{"compound": "CsTl2CuCl5", "space_group": "I4/mcm", "method": "HSE06 hybrid DFT", "computed VBM–CBM gap [eV]": 1.0}
{"compound": "ilmenite-type magnesium metasilicate", "method": "DFT (PBE)", "computed VBM–CBM gap [eV]": 5.8, "observed": "MgSiO3 (enstatite, Pbca): band gap 8.8 eV (300 K, normal-incidence specular reflectance)"}
{"compound": "Lu₂O₄Zn", "space_group": "C2/m, no. 12", "method": "HSE06 hybrid DFT", "computed VBM–CBM gap [eV]": 4.4}
{"compound": "Ce₂NaO₆Ta", "space_group": "P2₁/c, no. 14", "method": "HSE06 hybrid DFT", "computed VBM–CBM gap [eV]": 3.5}